Calculations on Ba2 La1 O6 Sb1 in #225 with DFT-HSE06 yield a computed band gap Eg of 5.91 eV. With DFT-PBEsol, we obtain for La1 Ni2 Si2 in #139 a density of 6.535 g/cm³, a mean nearest-neighbour (NN) spacing of 2.488 Å, a unit cell dimension a of 4.077 Å, a c-axis length of 9.554 Å and an average Si-site bond length (5 nearest neighbors) of 2.368 Å. When it is measured, a = 4.111, c = 9.69 Å (BaAl4 type). Calculations on LuAuTe2 in C2/m with r2SCAN+rVV10 yield a density of 7.48 g/cm³ and a crystal binding energy relative to isolated atoms of 4.15 eV per atom. Calculations on Ga1 O4 Ru1 in #13 with DFT-r2SCAN yield a maximum spin polarization of the current over all directions of 0.0 %, a largest altermagnetic splitting between spin-up and spin-down bands of 0.00 eV and an average altermagnetic (AM) splitting of opposite-spin bands of 0.000 eV. With DFT-PBEsol, we obtain for Al1 C2 Nb1 in #156 a lowest zone-centre optic mode frequency (negative when imaginary) of 224.1 1/cm, a 300 K lattice-scattering resistivity in the basal plane of 75.74 μΩ·cm, an e-ph resistivity at 300 K (I ∥ c) of 44.99 μΩ·cm and an electron mean free path (EMFP) at 300 K of 7.123 nm. Calculations on Na2Ni2Pd3S6 in Immm with DFT-HSE06 yield a computed band gap Eg of 1.13 eV. Calculations on Hf2CN in R-3m with DFT-r2SCAN yield a volume of 12.1 Å³ per atom. With DFT-r2SCAN, we obtain for Al1 Cu2 Ga1 Mg2 in #63 a density of 4.91 g/cm³, a ΔE vs. competing phases of 1 meV/atom, a crystal binding energy relative to isolated atoms of 3.16 eV per atom and a density of states at the Fermi level of 0.20 per eV per atom. With DFT-r2SCAN, we obtain for Cu in Fm-3m a ΔHf of 0.00 eV per atom. With DFT-PBEsol, we obtain for cubic perovskite CsCaF3 (remark: without LO-TO splitting) a maximum zone-center phonon frequency (no LO-TO splitting) of 368 1/cm. Calculations on Ag2 Cd1 S2 in #164 with DFT-PBEsol yield a ΔHf of -0.19 eV per atom. With DFT-r2SCAN, we obtain for Fe1 Lu1 Mn1 in #164 a ΔHf of -0.04 eV per atom. With MACE-MPA-0+D3(BJ) (machine-learned potential), we obtain for a two-dimensional structure of Ga1 In1 S2 in #156 (2 monolayers) a cleavage energy of 0.36 J/m2. With PBEsol with the coupling to phonons, we obtain for WAlB in Cmcm a Sommerfeld coefficient of 1.73 mJ/(mol K²). Calculations on Cl3 In1 Ti1 in #15 with r2SCAN+U+rVV10 yield a volume of 25.4 Å³ per atom. Calculations on ThCr2Si2-type LaNi2As2 with DFT-PBEsol yield a density of 8.07 g/cm³ and a density of states at the Fermi level of 0.42 per eV per atom.